{"compound": "ScNi₄B₄", "space_group": "P4₂/nmc", "method": "r2SCAN meta-GGA", "heat of formation [eV/atom]": -0.45}
{"compound": "Cu₆MgOF₁₁", "space_group": "P1", "method": "r²SCAN+U", "heat of formation [eV/atom]": -1.93}